Calculated properties

crystal; space group; case; theory; remark; highest Γ-point phonon frequency [cm^-1]
full-Heusler Co2MnSn; -; -; r2SCAN; without LO-TO splitting; 249
cubic LiRh2Al; Fm-3m; lattice fixed to that of MnRh2Al; HSE06; without LO-TO splitting; 411
trigonal Ca5Ta4O15; P-3c1; -; r2SCAN; without LO-TO splitting; 881
tetragonal TaAg2Al5; I4/mmm; -; PBEsol; without LO-TO splitting; 346